With DD-RSH-CAM, we obtain for the O vacancy (Vac_O) in Bi25VO40 in No. 5 (4c site (0.14, 0.89, 0.99)) (remark: further charges may be stable) an E(2+/0) - E_VBM of 3.15 eV and an E_CBM - E(2+/0) of 0.41 eV.
Calculations on Ca2BiScO6 in No. 14 with G0W0 with spin-orbit coupling yield a calculated energy gap of 4.31 eV.
Calculations on Li3SbO4 in P2/c (at 300 K) with DFT (r2SCAN) yield a phonon frequency below which 50% of the heat is carried for a grain size of 100 nm of 78 cm-1 and a phonon frequency below which 90% of the heat is carried for a grain size of 100 nm of 287 cm-1.
Calculations on a sheet of CoAsO4 in No. 12 (1-layer-thick film) with HSE06+D3 yield a calculated smallest valence-to-conduction band gap at the same k-point of 4.604 eV.
With DFT (r2SCAN), we obtain for Ba2CuO3 in No. 71 an energy above the ground-state hull of 0.0 meV/atom, a cohesive energy Ec of 4.94 eV atom⁻¹ and a calculated density of 6.28 g cm⁻³.
With DFT (r2SCAN), we obtain for CaFe2O4-type CaGa2O4 (temperature: 300 K) a cubic anharmonic force as a percentage of the harmonic force at classical thermal displacements of 14, a percentage contribution of four-phonon processes to the scattering of heat-carrying phonons of 4 and a tunnelling contribution as a percentage of thermal conductivity of 9.
Calculations on C7H7CaNO6 in No. 15 with r2SCAN+rVV10 yield an energy of exfoliation of 32.3 meV Å⁻², an exfoliation energy E_exf of 95 meV/atom, a monolayer ionization potential of 6.03 eV and a 1L electron affinity of 2.04 eV.
Calculations on Hf3In3Al2 in No. 189 with LDA (VWN) yield an average DOS within approximately ±0.2 eV of the Fermi level of 0.547 states/eV per atom.
With r2SCAN+rVV10, we obtain for Tc3Se4F in P-1 a net magnetic moment μ of 0.00 μB/atom.
With HISS, we obtain for the (001) surface of ZrPtSi2 in Cmcm (7.8 Å film) an average DOS within approximately ±0.2 eV of the Fermi level of 0.370 states/eV per atom.
With DFT (r2SCAN), we obtain for the 119Sn Mössbauer spectrum of Ti3Sn2V(PO4)6 in R3 an average isomer shift relative to CaSnO3 or SnO2 of 3.78 mm/s.
Calculations on the (010) Ru2AgCu3 surface in No. 38 (3.8 Å thick film) with HISS yield an average DOS within approximately ±0.2 eV of the Fermi level of 0.281 states/eV per atom.
With r2SCAN+D3(BJ), we obtain for dry ice (CO2) (ε_[110] = -1.5%, uniaxial) a calculated energy gap of 7.49 eV.
With r2SCAN+rVV10, we obtain for the (001) Sn3WO6 surface in No. 15 (O termination above Sn, from the bulk band edges) a surface ionization energy of 6.06 eV.
With DFT (PBEsol), we obtain for Zn3In in No. 139 (with the lattice vectors of Pd3In) a lowest Γ-point phonon frequency excluding acoustic modes (imaginary reported as negative) of 52.79 cm-1.
Calculations on NaCaI3 in No. 188 with r2SCAN+rVV10 yield a NN Ca–I separation of 3.13 Å and a NN Na–I separation of 3.20 Å.